DFT results

Ga4Au7Y3 (C2/m, No. 12), neutral V_Au, 2c position, (x, y, z) = (0, 0, 0.5), gold-rich environment by r2SCAN (remark: ends as Ga on Au's site beside a vacancy of Ga) → formation energy before geometry optimization 1.66 eV
Al3GaP3Sb (Cm, No. 8) by GFN1-xTB (tight binding) (remark: without LO-TO splitting) → highest-frequency Γ mode without LO–TO splitting 403 cm^-1
zircon-type praseodymium orthovanadate, T = 300 K by r2SCAN → third- to second-order force ratio F3/F2 in percent at classical thermal displacements 14, Γ_4ph as a percentage of Γ_total for heat-carrying phonons 7, percentage contribution of tunneling to thermal conductivity 3
SnPtPd3Zr4GeSi2 (Cm, No. 8) by PET-MAD-S 1.6 (machine-learned potential) → average volume per atom 19.6 Å³/atom